r2SCAN + spin-orbit coupling predicts that electrons as charge carriers in Cu2HgSnS4 [Pmn2_1] (remark: The undoped crystal's own electrons and holes change the coefficient by 10 μV/K or more up to 10¹⁸ per cm³ at 300 K, up to 10¹⁹ at 600 K and up to 10¹⁹ at 900 K, and the second set's often at heavier doping and lower temperature too. Those values hang on the gap, and on giving electrons and holes the same relaxation time. r2SCAN usually makes a gap too narrow. HSE06 gives these bands a gap of 0.74 eV) has a max. power factor/τ (T = 300 K) of 0.73 ×10¹⁰ W/(m K² s), a max. power factor/τ (T = 600 K) of 2.6 ×10¹⁰ W/(m K² s) and a max. power factor/τ (T = 900 K) of 5.7 ×10¹⁰ W/(m K² s).